Simulation summary

AuRh2Ca5 (#140) by r2SCAN => bulk elastic modulus 41 GPa